Hf3MoMn8 (#1) by DFT-r2SCAN -> electrons per atom (filled shells, Hf 5d) 3.2, band centre from the Fermi level (filled shells, Hf 5d) -2.06 eV, electrons per atom (filled shells, Mo 4d) 5.5, band centre from the Fermi level (filled shells, Mo 4d) -1.77 eV, electrons per atom (filled shells, Mn 3d) 5.7, band centre from the Fermi level (filled shells, Mn 3d) -2.83 eV
La2Ag5Zn12 (R-3m) by DFT-r2SCAN -> electrons per atom (filled shells, La 5d) 3.1, band centre from the Fermi level (filled shells, La 5d) -1.96 eV, electrons per atom (filled shells, La 4f) 0.2, band centre from the Fermi level (filled shells, La 4f) -1.62 eV, electrons per atom (filled shells, Ag 4d) 9.8, band centre from the Fermi level (filled shells, Ag 4d) -5.26 eV
Eu3WO6Cl3 (#176) by DFT-r2SCAN -> electrons per atom (filled shells, Eu 5d) 1.1, band centre from the valence band top (filled shells, Eu 5d) -2.73 eV, electrons per atom (filled shells, Eu 4f) 6.2, band centre from the valence band top (filled shells, Eu 4f) -0.93 eV, electrons per atom (filled shells, W 5d) 3.0, band centre from the valence band top (filled shells, W 5d) -4.52 eV
NpCm2N4 (Pbam) by DFT-r2SCAN -> electrons per atom (filled shells, Cm 5f) 7.1, band centre from the valence band top (filled shells, Cm 5f) -2.49 eV, electrons per atom (filled shells, N 2p) 3.8, band centre from the valence band top (filled shells, N 2p) -2.83 eV
K2Sc2NpSe6 (#12) by r²SCAN+rVV10 -> electrons per atom (filled shells, K 3p) 6.0, band centre from the valence band top (filled shells, K 3p) -13.27 eV, electrons per atom (filled shells, Sc 3d) 1.6, electrons per atom (filled shells, Np 6d) 2.3, electrons per atom (filled shells, Np 5f) 4.0, band centre from the valence band top (filled shells, Np 5f) -0.47 eV
Tm4Si2O7S3 (I41/amd) by DFT-r2SCAN -> electrons per atom (filled shells, S 3p) 4.8, band centre from the valence band top (filled shells, S 3p) -1.77 eV
ScCu4Ag (#216) by DFT-r2SCAN -> electrons per atom (filled shells, Sc 3d) 2.0, band centre from the Fermi level (filled shells, Sc 3d) -2.27 eV, electrons per atom (filled shells, Cu 3d) 9.8, band centre from the Fermi level (filled shells, Cu 3d) -3.13 eV, electrons per atom (filled shells, Ag 4d) 9.8, band centre from the Fermi level (filled shells, Ag 4d) -5.15 eV
Cs2PaU3O12 (#166) by DFT-r2SCAN -> electrons per atom (filled shells, Cs 5p) 6.0, band centre from the Fermi level (filled shells, Cs 5p) -8.77 eV, electrons per atom (filled shells, Pa 6d) 1.5, band centre from the Fermi level (filled shells, Pa 6d) -4.85 eV, electrons per atom (filled shells, Pa 5f) 1.5, band centre from the Fermi level (filled shells, Pa 5f) -3.61 eV